SrTa2S5O in Cm; HSE06; unit-cell volume 403.4 Å³; number of formula units Z 2
CdHgTe<sub>2</sub> in Pmc2<sub>1</sub>, no. 26; OFR2; unit-cell volume 275.9 Å³; number of formula units Z 2
CsLa<sub>2</sub>GeCl<sub>2</sub> in P-3m1, no. 164; r2SCAN+rVV10; unit-cell volume (Z = 1) 190.4 Å³
BCT-zinc monoxide; PBEsol; unit-cell volume (8 atoms) 98.66 Å³; volume per atom 12.33 Å³
S phase (MgCuAl<sub>2</sub>); r2SCAN; unit-cell volume 259.4 Å³; number of atoms in the cell 16
BaSnTe<sub>2</sub> in P4/mmm, no. 123; r2SCAN; unit-cell volume (4 atoms) 155.3 Å³; volume per atom 38.83 Å³
α-cobalt metal in P6<sub>3</sub>/mmc, no. 194; EAM (force field); unit-cell volume 22.28 Å³; number of atoms in the cell 2
ordered Sn<sub>0.25</sub>Si<sub>0.75</sub> in R3, no. 146; GFN1-xTB (tight binding); unit-cell volume (hexagonal axes) 861.3 Å³; number of atoms in the cell 36; volume per atom 23.93 Å³
Cs<sub>2</sub>CaZnBr<sub>6</sub> in Fm-3m, no. 225; PBE; unit-cell volume 1378 Å³; number of formula units Z 4
Ge2CSe6 in C222; SevenNet-0 (machine-learned potential); unit-cell volume (18 atoms) 607.6 Å³
Tl<sub>2</sub>HfBr<sub>2</sub>I<sub>4</sub> in C2/m, no. 12; LDA; unit-cell volume 582.6 Å³; number of formula units Z 2
C13H11BrN2O3S in P21; r2SCAN+rVV10; unit-cell volume (Z = 2) 631.2 Å³